Calculated properties

C₂H₅N₃NaO₄PS (P1̄, No. 2) by r2SCAN+rVV10 → K/μ 2.91, longitudinal acoustic velocity 4.28 km s⁻¹, transverse speed of sound 2.08 km s⁻¹, average sound velocity 2.33 km s⁻¹, TD 312 K, amorphous limit of the lattice thermal conductivity 0.94 W/m·K
La₃TiAs₅ (P6₃/mcm, No. 193) by r²SCAN → absolute value of eQV_zz/h at the titanium nucleus 16.9 MHz, highest Ti NQR frequency 3.62 MHz
TaNbFe (I4mm, No. 107) by r²SCAN → cell volume per atom 15.9 Å^3/atom
rock salt ZrB (Fm3̄m, No. 225) by r²SCAN → G-modulus 85 GPa, E 218 GPa
(100)-oriented ScTeSe₄ surface (C2/m, No. 12), top layer Se, then Se and ScTe by r2SCAN+rVV10 → surface energy σ 0.17 J m-2
C₁₅H₈BrNS₂ (P1̄, No. 2) by r2SCAN+rVV10 → elastic stiffness C45 -1.7 GPa, elastic stiffness C46 -0.2 GPa, elastic stiffness C56 0.8 GPa
KCeMgBr₆ (P3̄1c, No. 163) by r2SCAN+U → spin splitting between the valence band edges 1.40 eV, absolute difference between majority- and minority-spin CBM energies 0.84 eV
NbF₅ (C2/m, No. 12) by r²SCAN → heat of formation -3.35 eV atom⁻¹; vs experimental value: formation enthalpy -1814 kJ/mol (MoF5 type)